DFT results

PET-MAD-S 1.6 (machine-learned potential) predicts that copper tantalum sulfide (I-42m) has a lowest optical phonon at the zone centre (negative if imaginary) of 60.53 cm⁻¹.

DFT-r2SCAN gives AgKSe2 (Pmmm) a density of 4.30 g/cm³, an energy above competing phases of 65 meV/atom, a cohesive energy of 2.79 eV/atom and a states at Fermi level of 0.23 per eV per atom.

r2SCAN gives niobium-doped WS2 containing 10 mol% MoS2, with a dopant concentration of 10^20.55 cm⁻³, after growth in 10^−2 bar of hydrogen at 1100 °C and anion share 0.85 followed by annealing at 500 °C (remark: hydrogen from H2 or its compound with the anion, whichever gives it the lower chemical potential) a log10 of the holes per cm³ of 20.55, an acceptor level of 0.109 eV and a supersaturation of -0.249 eV.

DFT-r2SCAN gives Os4AcYP4 (P4/mmm) a volume of 17.4 Å³/atom.

DFT (LDA) predicts that Al2Nb4CN (P-3m1) has a density of states within about 0.2 eV of the Fermi level of 0.392 states/eV per atom.

G₀W₀@r2SCAN predicts that RhAlO3 (P6_3/mmc) has a least direct gap by G0W0 from r2SCAN of 3.56 eV and an excess of the least direct gap over the band gap by G0W0 from r2SCAN of 0.07 eV.

DFT-r2SCAN predicts that TaHfN2 (P-6m2) (constrained to the HfMoN2 lattice) has a phonon-limited resistivity at 300 K of 24.1 μΩ cm.

DFT-PBEsol predicts that Mo2SbP (P-6m2) has a volume of 16.5 Å³/atom.

r2SCAN+rVV10 gives ThCuTlPo3 (Cmcm) a density of 9.32 g/cm³ and a cohesive energy of 3.97 eV/atom.

DFT-r2SCAN predicts that AlTc2Nb (Fm-3m) has a shear modulus of 95 GPa and a Young's modulus of 251 GPa.

DFT-r2SCAN gives NaKB2O4 (C2) a static permittivity of 7.7.

DFT (LDA) predicts that AuNaCl2 (Amm2) (at 3 GPa) has a density of states within about 0.2 eV of the Fermi level of 0.081 states/eV per atom.